Simulation summary

compound, theory, result
I-42d AgGaS2(101)/Pm-3m PbTiO3(110), r2SCAN+rVV10 with HSE06 band edges, valence band step from PbTiO3 to AgGaS2 0.543 eV; conduction band step from PbTiO3 to AgGaS2 0.107 eV
F-43m CuBr(100)/P-3m1 SrMg2Bi2(0001), r2SCAN+rVV10 with HSE06 band edges, valence band step from SrMg2Bi2 to CuBr -1.39 eV; conduction band step from SrMg2Bi2 to CuBr 0.232 eV
Pm-3m TlCl(110)/P63/mmc YCuO2(10-10), r2SCAN+rVV10 with HSE06 band edges, valence band step from YCuO2 to TlCl -0.619 eV; conduction band step from YCuO2 to TlCl -2.28 eV
Cmc21 SrBi2Ta2O9(100)/Fd-3m Si(100), r2SCAN+rVV10 with HSE06 band edges, valence band step from Si to SrBi2Ta2O9 -2.01 eV; conduction band step from Si to SrBi2Ta2O9 0.611 eV